We ran PBEsol on HSE06 bands on positive charge carriers (holes) in monoclinic Ge2SeS in P2_1/m and found that its μ_drift (300 K) is 25 cm²/(V s), its weighted mobility μw at 300 K is 38 cm²/(V s), its diffusion coefficient D at 300 K is 0.65 cm²/s, its transport relaxation time τ at 300 K is 13 fs, its acoustic phonon contribution to resistivity (to the nearest 5%) is 15 and its 300 K effective mass for conductivity calculations is 0.89 m₀.
We ran r²SCAN+U on orthorhombic NiPd3O6 (nickel palladium oxide) in Cmmm and found that its elastic stiffness C11 is 339 GPa, its elastic stiffness C12 is 146 GPa, its elastic stiffness C13 is 119 GPa, its elastic stiffness C22 is 360 GPa, its elastic stiffness C23 is 146 GPa and its elastic stiffness C33 is 319 GPa.
We ran r2SCAN meta-GGA on hexagonal Co6Si2B in P-62m and found that its ρλ product along the least favorable axis is 109 ×10⁻¹⁶ Ω m².
We ran r2SCAN meta-GGA on tetragonal NiPt2 intermetallic in I4/mmm and found that its elastic stiffness C11 is 409 GPa, its elastic stiffness C12 is 148 GPa, its elastic stiffness C13 is 202 GPa, its elastic stiffness C33 is 308 GPa, its elastic stiffness C44 is 118 GPa and its elastic stiffness C66 is 81.0 GPa.
When orthorhombic Ba2CuAgAs2 (barium copper silver arsenide) in Amm2 is calculated with DFT (PBEsol), the ΔHf is -0.66 eV per atom.
When rhombohedral Sr2SSe in R3m is calculated with DFT-LDA, the calculated energy band gap is 2.23 eV.
When hexagonal FeNi intermetallic in P-6m2 is calculated with r2SCAN meta-GGA, the energy width ΔE of the hyperbolic window is 0.00 eV and the average interband ε₂ between 800 and 2500 nm is 34.
We ran r²SCAN+rVV10 shifted to the HSE06 gap on rhombohedral AlSiS in R-3m and found that its calculated onset energy in excess of the band gap Eg is 1.31 eV, its E_onset (direct absorption, α = 10/μm) is 3.33 eV, its α_dir(589 nm) is 0.00 per μm and its η_max of an ideal 0.5 μm thick solar cell (direct transitions only) is 3.7 %.
We ran TASK on trigonal Sc2In3Ga3N8 (scandium indium gallium nitride) in P3m1 and found that its calculated minimum vertical band gap is 1.421 eV.
We ran r²SCAN with spin–orbit coupling on LaAgOS in P4/nmm and found that its Seebeck coefficient S of the undoped material at 900 K is -426 μV/K.
When hexagonal KLuPo2 in P6_3/mmc is calculated with r²SCAN with spin–orbit coupling, the spin-orbit-induced spin splitting in the valence band is 0.00 meV, the valence-band spin-splitting constant is 0.00 eV Å, the conduction-electron spin splitting is 0.00 meV and the conduction-band spin-splitting coefficient α is 0.00 eV Å.
We ran r2SCAN meta-GGA on Pa2N2Po in I4/mmm and found that its optical dielectric constant (real part, 633 nm) is 11 and its Im(ε) at 633 nm is 4.4.